Simulation summary

According to r2SCAN shifted to the HSE06 gap, Cu2CrSiS4 in I-42m, No. 121 has a refractive index at long wavelengths of 2.71, an electronic permittivity of 7.32, a refractive index at 589 nm of 2.71, a birefringence at long wavelengths of 0.095, a birefringence at 589 nm of 0.921 and an onset of direct absorption at 1 per μm of 1.68 eV.
According to r2SCAN, Au5In4Ga in P1 has a states at the Fermi level per eV per atom of its element (Au 5d) of 0.075, a states at the Fermi level per eV per atom of its element (In 5s) of 0.13, a states at the Fermi level per eV per atom of its element (In 5p) of 0.34, a states at the Fermi level per eV per atom of its element (Ga 4s) of 0.11 and a states at the Fermi level per eV per atom of its element (Ga 4p) of 0.36.
At the an optimally tuned hybrid level, MgAl10O16 in R3m, No. 160 shows a theoretical band gap of 8.44 eV.
According to r2SCAN+rVV10, a random alloy of AgInS0.75Te1.25 in I-42d, No. 122 has a mean nearest neighbour distances (Ag–Te) of 2.79 Å, a mean nearest neighbour distances (Ag–S) of 2.56 Å, a mean nearest neighbour distances (In–Te) of 2.79 Å and a mean nearest neighbour distances (In–S) of 2.51 Å.
At the r2SCAN level, LaRhCu in Pnma, No. 62 shows a net moment of 0.00 μB/atom.
According to r2SCAN, La3MnAlS7 in P63, No. 173 has an elastic constant (C11) of 111 GPa, an elastic constant (C12) of 38.0 GPa, an elastic constant (C13) of 47.9 GPa, an elastic constant (C33) of 68.9 GPa and an elastic constant (C44) of 36.5 GPa.
At the r2SCAN level, TiTa2Rh3 in Cmmm, No. 65 shows an energy of formation of -0.59 eV/atom.
According to HSE06, CuMn4S8 in F-43m, No. 216 has a theoretical gap of one spin of 1.57 eV.
According to r2SCAN, Tb3WO6(BO3) in P63, No. 173 has a mean on site force constant (Tb) of 220 N/m, a mean on site force constant (W) of 693 N/m, a mean on site force constant (B) of 652 N/m and a mean on site force constant (O) of 261 N/m.
According to PBEsol, at the ground state's structure, Ba2LuSi2O2Se4F3 in P4/mmm, No. 123 has an estimated depth of Ce³⁺'s 5d level below the conduction band of 0.79 eV.
At the r2SCAN level, Tl3ThF7 in Cmcm, No. 63 shows a mean phonon frequency (Tl) of 51 cm-1, a mean phonon frequency (Th) of 127 cm-1 and a mean phonon frequency (F) of 220 cm-1.
At the r2SCAN+rVV10 level, the (221) facet of Li3AlSb2 in Cmce, No. 64 shows a surface ionization energy of 4.04 eV.
According to r2SCAN, the (010) facet of MgSn2F6 in P21/c, No. 14 (F termination above F and SnF, from the bulk band edges) has a surface ionization energy of 7.12 eV.
At the r2SCAN level, MgIr6Al5 in Immm, No. 71 shows a mean Bader charge (Mg) of 1.63 e, a mean Bader charge (Ir) of -2.16 e and a mean Bader charge (Al) of 2.27 e.
According to r2SCAN+rVV10, an InGaSb2 (100) [zincblende (110)]/AgI (110) junction has a work of separation of 0.69 J/m², a shortest distance across of 2.67 Å and an interface dipole of -0.48 eV.
At the r2SCAN level, Li3PmSc2S6 in C2/m, No. 12 shows a nearest neighbours (Li–S) of 2.57 Å, a nearest neighbours (Sc–S) of 2.60 Å and a nearest neighbours (Pm–S) of 2.77 Å.